Crystal	Space group	Functional	Remark	Result
Ag7P	Fm-3m	PBEsol	-	cell volume V 527.6 Å³; number of formula units Z 4; volume per atom 16.49 Å³
BaSnF6	R-3	PET-OMat-S (machine-learned potential)	-	unit cell volume (hexagonal axes) 562.2 Å³; number of atoms in the cell 24; volume per atom 23.43 Å³
TaMoO	P2_1/c	r²SCAN	-	unit cell volume (72 atoms) 1034 Å³
Ta4SnC2As	P-6m2	HSE06	-	unit cell volume (8 atoms) 118.8 Å³
SiB2O5	I-4	r²SCAN	-	volume of the conventional unit cell (Z = 4) 787.2 Å³
CuInSn2Se5	Cmc2_1	r2SCAN+rVV10	-	unit cell volume (Z = 4) 918.0 Å³
NbMoGe2Si2	Amm2	rev-vdW-DF2	-	unit cell volume 183.4 Å³; number of atoms in the cell 12; volume per atom 15.28 Å³
alpha-Bi2Mo3O12	-	BLYP	it relaxed far from the starting structure	volume of the conventional unit cell (68 atoms) 1110 Å³; volume per atom 16.32 Å³